DFT results

1. PdCo2Pt5Ni2 (P2/m): r2SCAN+rVV10 (remark: another spin order may be lower) magnetic moment per formula unit 7.94 μB
2. BaMg2Se3 (Cc): DFT-PBEsol magnetic moment per formula unit 0.00 μB